Calculated properties

2H-MoS$_2$, Ru at an interstitial site / r²SCAN+rVV10 with HSE06 band edges (remark: further charges may be stable) / number of unpaired electrons in the +2 charge state 0.00 / number of unpaired electrons in the -1 charge state 1 / number of unpaired electrons in the -2 charge state 0.00